La4Mg3Ag (space group P4/mmm); r²SCAN; volume magnetization μ0M: 0.002 T; spin polarisation at the Fermi level: 1 %
VWO4 (space group Cmmm); r²SCAN+U; volume magnetization μ0M: 0.53 T
Cr2Mn3C2 (space group C2/c); r²SCAN; volume magnetization μ0M: 0.50 T; spin polarisation at the Fermi level: -7 %
Y2Fe17C2 (space group C2/m); r²SCAN; volume magnetization μ0M: 1.81 T; spin polarisation at the Fermi level: 19 %
Fe3Ni5 (space group Cmmm); r²SCAN; volume magnetization μ0M: 1.64 T; spin polarisation at the Fermi level: -51 %
BaLuCo4O7 (space group Pna21); r²SCAN+U; volume magnetization μ0M: 0.067 T
CuMnO3F (space group C2/m); r²SCAN+U; volume magnetization μ0M: 0.61 T; spin polarisation at the Fermi level: 100 %
MnIr6Ga5 (space group Cmmm); r²SCAN; volume magnetization μ0M: 0.33 T; spin polarisation at the Fermi level: 31 %
UFe2Ge2 (space group I4/mmm); r²SCAN; volume magnetization μ0M: 0.34 T; spin polarisation at the Fermi level: -44 %
Rb3LiPu2S6 (space group C2/m); r²SCAN+rVV10; volume magnetization μ0M: 0.29 T
Sc3MgIn (space group Cmcm); r²SCAN; volume magnetization μ0M: 0.080 T; spin polarisation at the Fermi level: -6 %
Zr2Fe2Ga (space group P4/mbm); r²SCAN; volume magnetization μ0M: 0.45 T; spin polarisation at the Fermi level: -12 %
CaNi4Cu (space group P-6m2); r²SCAN; volume magnetization μ0M: 0.26 T; spin polarisation at the Fermi level: -59 %
Y12Ni6Pd (space group Im-3); r²SCAN; volume magnetization μ0M: 0.095 T; spin polarisation at the Fermi level: -3 %
CrAt3 (space group R-3); r²SCAN+rVV10; volume magnetization μ0M: 0.24 T
Mn3AsO8 (space group P63mc); r²SCAN+U; volume magnetization μ0M: 0.94 T; spin polarisation at the Fermi level: 100 %
AgMg2GeSe4 (space group I-42m); r²SCAN+rVV10; volume magnetization μ0M: 0.040 T; spin polarisation at the Fermi level: 6 %
MnV4Se8 (space group F-43m); r²SCAN; volume magnetization μ0M: 0.46 T
La5Au2O2 (space group Fmmm); r²SCAN+rVV10; volume magnetization μ0M: 0.032 T; spin polarisation at the Fermi level: -11 %
Fe4Pd5Ag (space group P4/mmm); r²SCAN; volume magnetization μ0M: 1.17 T; spin polarisation at the Fermi level: -64 %
C4H16Cl4CuN2O2 (space group C2/c); r²SCAN+rVV10; volume magnetization μ0M: 0.039 T
C10H8Cl2CuN2 (space group C2/c); r²SCAN+rVV10; volume magnetization μ0M: 0.047 T
Tl9CeTe6 (space group I4/m); r²SCAN+rVV10; volume magnetization μ0M: 0.022 T
LiEu2(CN2)Br3 (space group Fd-3m); r²SCAN; volume magnetization μ0M: 0.86 T
Ac2MnN4 (space group P21/m); r²SCAN; volume magnetization μ0M: 0.10 T; spin polarisation at the Fermi level: 100 %
Tutton salt Cs2Cu(SO4)2·6H2O; r²SCAN; volume magnetization μ0M: 0.032 T
Fe5Co4 (space group I4/mmm); r²SCAN; volume magnetization μ0M: 2.44 T; spin polarisation at the Fermi level: -40 %
BaMn2Ru4O11 (space group C2/c); r²SCAN+U; volume magnetization μ0M: 0.11 T; spin polarisation at the Fermi level: 100 %
AcInIO6 (space group P312); r²SCAN; volume magnetization μ0M: 0.081 T
Ag4Mg2F9 (space group C2/c); r²SCAN; volume magnetization μ0M: 0.056 T; spin polarisation at the Fermi level: -100 %
Ba2IrO6 (space group Fm-3m); r²SCAN; volume magnetization μ0M: 0.069 T; spin polarisation at the Fermi level: 62 %
CrCo2Rh (space group I-4m2); r²SCAN; volume magnetization μ0M: 0.24 T; spin polarisation at the Fermi level: -57 %